First-principles data

At the WC level, K2CuP in Cmcm shows a unit cell volume of 406.0 Å³, a number of formula units Z of 4 and a volume per atom of 25.37 Å³.
According to r2SCAN, Sc2BSi2 in #139 has a unit cell volume of 185.9 Å³ and a number of atoms in the cell of 10.
According to PBEsol, Pb3HfNb2O9 in #65 has a unit cell volume of 401.8 Å³, a number of formula units Z of 2 and a volume per atom of 13.39 Å³.
At the r2SCAN+rVV10 level, ordered Hg0.5Cd0.5O in #12 shows a unit cell volume (8 atoms) of 120.7 Å³.
At the PBEsol level, Ti4GaC2S in #187 shows a unit cell volume of 101.9 Å³ and a number of formula units Z of 1.
At the PET-OMat-S (machine-learned potential) level, ZrV5CN5 in P3m1 shows a unit cell volume (12 atoms) of 111.1 Å³ and a volume per atom of 9.262 Å³.
At the PBEsol level, ordered Cd0.5Zn0.5Te in #160 shows a unit cell volume (hexagonal axes) of 369.4 Å³ and a number of atoms in the cell of 12.
According to r2SCAN, Li3YBi2 in I-42d has a unit cell volume of 669.6 Å³ and a number of atoms in the cell of 24.
According to CHGNet 0.3.0 (machine-learned potential), PtMnO2 in #123 (remark: doubtful: it relaxed to a cell whose proportions differ from the given one's by over 8%) has a unit cell volume of 48.22 Å³, a number of atoms in the cell of 4 and a volume per atom of 12.05 Å³.
According to PET-OMat-S (machine-learned potential), ordered Zr0.5Ti0.5N in #8 has a unit cell volume (24 atoms) of 264.1 Å³.
According to MACE-MPA-0 (machine-learned potential), Rh3Al in #221 has a unit cell volume (Z = 1) of 56.54 Å³.
At the r2SCAN+rVV10 level, MgTi2S4 in R3m shows a unit cell volume (hexagonal axes, Z = 6) of 820.7 Å³.
At the MACE-MPA-0 (machine-learned potential) level, SrCaZr2N4 in #74 shows a unit cell volume of 450.7 Å³ and a number of formula units Z of 4.
According to MACE-MPA-0 (machine-learned potential), ScRh2Ga4 in #166 has a unit cell volume (hexagonal axes, 21 atoms) of 345.8 Å³.
According to HSE06, Au2HgGeS2Te2 in #42 has a unit cell volume (Z = 4) of 870.3 Å³ and a volume per atom of 27.20 Å³.
At the PBEsol level, γ-iron disilicide shows a unit cell volume (12 atoms) of 152.2 Å³ and a volume per atom of 12.68 Å³.
At the r2SCAN level, Zr3Ti3Ge2Si in #189 shows a unit cell volume (9 atoms) of 161.5 Å³ and a volume per atom of 17.95 Å³.
According to r2SCAN, Ba3MgRe2O9 in #164 has a unit cell volume of 197.8 Å³, a number of atoms in the cell of 15 and a volume per atom of 13.19 Å³.
According to PBEsol, Ag3Au3In2 in #187 has a unit cell volume of 142.4 Å³, a number of formula units Z of 1 and a volume per atom of 17.80 Å³.
According to PBEsol, ordered Ga0.25Al0.75P in #9 has a unit cell volume of 652.4 Å³ and a number of atoms in the cell of 32.
At the PBE0 level, B11 ZrAg in P4/nmm shows a unit cell volume (4 atoms) of 80.36 Å³.
According to r2SCAN+D3(BJ), CBr4 (tetrabromomethane) in #121 has a unit cell volume of 299.1 Å³ and a number of formula units Z of 2.
At the r2SCAN level, BaRhGa in #198 shows a unit cell volume (12 atoms) of 313.2 Å³.
According to r2SCAN+D3(BJ), Mg3MoN4 in #12 has a unit cell volume (Z = 4) of 382.8 Å³.